When Ge is calculated with LDA, the volume of the unit cell is 174.8 Å³ and the number of atoms in the cell is 8. When Hf2RuPd (Fm-3m) is calculated with PET-OMat-S (machine-learned potential), the volume of the unit cell (Z = 4) is 282.9 Å³. We ran r2SCAN+D3(BJ) on SrCu2Sn2 (C2/m) and found that its volume of the unit cell is 218.5 Å³ and its number of atoms in the cell is 10. We ran GGA-PBEsol on TiNiAl2 (Cmcm) and found that its volume of the unit cell is 227.4 Å³ and its number of atoms in the cell is 16. When WCo2Zn (P4/mmm) is calculated with r²SCAN, the volume of the unit cell (4 atoms) is 48.49 Å³ and the volume per atom is 12.12 Å³. When PaCl4 (I41/amd) is calculated with PET-OMat-S (machine-learned potential), the volume of the unit cell (Z = 4) is 549.5 Å³ and the volume per atom is 27.48 Å³. When Mo8Co (I4/mmm) is calculated with PET-OMat-S (machine-learned potential), the volume of the unit cell (18 atoms) is 275.7 Å³ and the volume per atom is 15.32 Å³. We ran GGA-PBEsol on Ti2CN (P3m1) and found that its volume of the unit cell is 116.3 Å³ and its number of formula units Z is 3. We ran HSE06 on Ba3Hf2O7 (I4/mmm) and found that its volume of the unit cell (24 atoms) is 379.0 Å³. We ran PET-OMAD-S (machine-learned potential) on TiIrRhCu (F-43m) and found that its volume of the unit cell (Z = 4) is 214.8 Å³. When Mg4Sn3SiN8 (R3m) is calculated with GGA-PBE, the volume of the unit cell (hexagonal axes) is 651.2 Å³ and the number of formula units Z is 3. We ran r²SCAN on Sr4MgCdP2As2 (Pm) and found that its volume of the unit cell (10 atoms) is 282.3 Å³. We ran r2SCAN+rVV10 on Hf2ZrNi3PdAs4 (Cm) and found that its volume of the unit cell is 389.7 Å³, its number of formula units Z is 2 and its volume per atom is 17.71 Å³. We ran r2SCAN+rVV10 on BaAg2SiSeS3 (Cm) and found that its volume of the unit cell is 374.1 Å³ and its number of formula units Z is 2. We ran HSE06 on Rb2GaH5 (I4mm) and found that its volume of the unit cell is 297.7 Å³ and its number of atoms in the cell is 16. We ran GGA-PBEsol on Ga2O3 (R-3) and found that its volume of the unit cell (hexagonal axes) is 305.2 Å³, its number of atoms in the cell is 30 and its volume per atom is 10.17 Å³. When Co2PdGeSi2 (P4/mmm) is calculated with PET-OMat-S (machine-learned potential), the volume of the unit cell (Z = 1) is 76.26 Å³. We ran PET-OMat-S (machine-learned potential) on stannite CuZn2GaSe4 (I-42m) and found that its volume of the unit cell is 369.6 Å³ and its number of atoms in the cell is 16. When Pb2Mn3O8 (C2/m) is calculated with r2SCAN+rVV10, the volume of the unit cell (Z = 2) is 333.8 Å³. We ran HSE06 on HfZr2Ti3Nb3Ga3 (Cmm2) and found that its volume of the unit cell (Z = 2) is 434.8 Å³. When Ca3Fe6NiB2 (R-3m) is calculated with GGA-PBE, the volume of the unit cell (hexagonal axes) is 509.0 Å³ and the number of atoms in the cell is 36. When ZrFeCoAl (F-43m) is calculated with r²SCAN, the volume of the unit cell (Z = 4) is 226.9 Å³ and the volume per atom is 14.18 Å³. When GeSi2O6 (Pbcn) is calculated with r2SCAN+rVV10, the volume of the unit cell (36 atoms) is 291.6 Å³ and the volume per atom is 8.100 Å³. When rock-salt GaN (Fm-3m) is calculated with GFN1-xTB (tight binding), the volume of the unit cell is 88.03 Å³ and the number of atoms in the cell is 8. When Ba5SrLa2In8 (I4/mmm) is calculated with HSE06, the volume of the unit cell is 1157 Å³ and the number of atoms in the cell is 32. We ran r²SCAN on Sc3TiB8 (Cmmm) and found that its volume of the unit cell is 477.1 Å³ and its number of formula units Z is 4. We ran r²SCAN on TiIn2C (Pmmn) and found that its volume of the unit cell (80 atoms) is 1457 Å³ and its volume per atom is 18.21 Å³. We ran r2SCAN+U on CoTcCl6 (C2/c) and found that its volume of the unit cell is 795.5 Å³ and its number of atoms in the cell is 32. We ran r2SCAN+U on double perovskite Ca2CrMoO6 and found that its volume of the unit cell is 225.8 Å³ and its number of atoms in the cell is 20. When Cu2AlInW4O16 (C2) is calculated with PET-MAD-S 1.6 (machine-learned potential), the volume of the unit cell is 532.8 Å³, the number of atoms in the cell is 48 and the volume per atom is 11.10 Å³. We ran PET-OMat-S (machine-learned potential) on Be2SbN3 (Cmc21) and found that its volume of the unit cell (Z = 4) is 236.6 Å³. We ran LDA on Ti2MnRu (P4/mmm) and found that its volume of the unit cell is 52.23 Å³, its number of formula units Z is 1 and its volume per atom is 13.06 Å³.